Crystal	Symmetry	Functional	Result
vacancy-ordered double perovskite cesium hexachlorostannate	-	PBEsol	unit cell volume (36 atoms) 1112 Å³; volume per atom 30.88 Å³
BaAlO(BO3)	Pccn	r2SCAN	unit cell volume (Z = 8) 850.1 Å³
Co8Sn	I4/mmm	PBEsol	unit cell volume 203.5 Å³; number of atoms in the cell 18
Ba2CaBiO6	No. 148	r2SCAN	unit cell volume (hexagonal axes) 485.1 Å³; number of formula units Z 3; volume per atom 16.17 Å³
Ir2AlGaO8	No. 44	r2SCAN	unit cell volume 240.0 Å³; number of atoms in the cell 24; volume per atom 9.998 Å³
Hg3CdSe2Te2	No. 160	HSE06	unit cell volume (hexagonal axes) 775.1 Å³; number of formula units Z 3
1T-TiSe2	P-3m1	LDA	unit cell volume 61.02 Å³; number of formula units Z 1
MgHf2Au6	C2/m	r2SCAN	unit cell volume (Z = 2) 327.6 Å³; volume per atom 18.20 Å³
Ga2Al2S2Te3Se	No. 1	r2SCAN	unit cell volume (10 atoms) 281.2 Å³; volume per atom 28.12 Å³
NiHI	P63/mmc	LDA	unit cell volume (6 atoms) 99.13 Å³
In5P3As2	No. 119	PET-MAD-S 1.6 (machine-learned potential)	unit cell volume 535.5 Å³; number of formula units Z 2
ScInAl2N4	No. 160	PET-OMat-S (machine-learned potential)	unit cell volume (hexagonal axes) 248.3 Å³; number of formula units Z 3; volume per atom 10.35 Å³
Mg2Ru2Sn	No. 127	r2SCAN	unit cell volume (Z = 2) 182.3 Å³
CoMnCrO4	No. 74	r2SCAN+U	unit cell volume 296.2 Å³; number of formula units Z 4
In2Ti4N3	R-3m	LDA	unit cell volume (hexagonal axes) 338.6 Å³; number of formula units Z 3
NiInCu2	No. 119	MACE-MPA-0 (machine-learned potential)	unit cell volume (Z = 2) 110.6 Å³; volume per atom 13.82 Å³